DFT results

| Formula | Space group | Method | Result |
|---|---|---|---|
| cesium hexafluoroaurate(V) | #148 | r²SCAN | unit cell volume (hexagonal axes, Z = 3) 426.2 Å³ |
| W₃MoS₈ | #187 | PBE+D3(BJ) | unit-cell volume 208.4 Å³; number of formula units Z 1 |
| Pd₄NiAuIn₆ | #139 | r²SCAN+rVV10 | unit cell volume 413.8 Å³; number of atoms in the cell 24 |
| AuGa4Sb | R-3m | r²SCAN | volume of the conventional unit cell (hexagonal axes, 18 atoms) 393.8 Å³ |
| KSc₂₈As₂₄Te₈ | #164 | r²SCAN+rVV10 | volume of the conventional unit cell 1444 Å³; number of atoms in the cell 61; volume per atom 23.67 Å³ |
| Mg₃Cd₂HgTe₆ | #156 | GGA-PBEsol | unit cell volume 406.8 Å³; number of formula units Z 1 |
| Ba₂Sr(PO₄)₂ | #166 | r²SCAN | volume of the unit cell (hexagonal axes, Z = 3) 553.4 Å³ |
| In₂GaAlS₆ | #8 | GGA-PBE | unit cell volume 434.2 Å³; number of atoms in the cell 20 |
| Li₃Ba₃SbBi₂ | #189 | WC | cell volume 293.0 Å³; number of formula units Z 1 |
| CsCl-type caesium bromide | - | PET-OMat-S (machine-learned potential) | unit cell volume (Z = 1) 84.83 Å³ |
| Mo3GaC2 | P63/mmc | HSE03 | unit-cell volume 146.6 Å³; number of atoms in the cell 12; volume per atom 12.21 Å³ |
| Si | Pbam | GGA-PBEsol | cell volume 332.7 Å³; number of atoms in the cell 16 |